According to r2SCAN+rVV10, trigonal SiO₂(011̄1) on top of rhombohedral AlF₃(101̄4) has a shortest distance across the interface of 1.59 angstrom.
According to r2SCAN+rVV10 with HSE06 band edges, the cubic SrTe(100)/rhombohedral Ba₂NF(0001) interface has a valence band offset ΔEv (positive if lower in Ba₂NF) of -0.943 eV and a conduction band offset ΔEc (positive if lower in Ba₂NF) of -0.584 eV.